DFT results

Hg3ZnSeTe3 [Pmm2] | LDA (remark: doubtful: it includes the strain energy of another functional's geometry) | E_form -0.21 eV/atom